First-principles data

Q: What does HSE06 + SOC give for electron transport in alpha-quartz-type BAsO4?
A: The thermopower at 600 K for a doping level of 1e+18 cm⁻³ is -520 μV/K, the thermopower at 600 K for a doping level of 1e+19 cm⁻³ is -324 μV/K and the thermopower at 600 K for a doping level of 1e+20 cm⁻³ is -145 μV/K.

Task: estimate the r²SCAN + SOC result for holes in alpha-P3N5 in C2/c.
Answer: thermopower at 600 K for a doping level of 1e+18 cm⁻³ 599 μV/K, thermopower at 600 K for a doping level of 1e+19 cm⁻³ 402 μV/K and thermopower at 600 K for a doping level of 1e+20 cm⁻³ 215 μV/K

Task: estimate the HSE06 + SOC result for holes in Zr2Pd2InSb in I-42d.
Answer: thermopower at 600 K for a doping level of 1e+18 cm⁻³ 457 μV/K, thermopower at 600 K for a doping level of 1e+19 cm⁻³ 488 μV/K, thermopower at 600 K for a doping level of 1e+20 cm⁻³ 298 μV/K and thermopower at 600 K for a doping level of 1e+21 cm⁻³ 130 μV/K

Q: What does HSE06 + SOC give for electron transport in CrVO4-type InPO4?
A: The thermopower at 600 K for a doping level of 1e+18 cm⁻³ is -460 μV/K, the thermopower at 600 K for a doping level of 1e+19 cm⁻³ is -266 μV/K and the thermopower at 600 K for a doping level of 1e+20 cm⁻³ is -101 μV/K.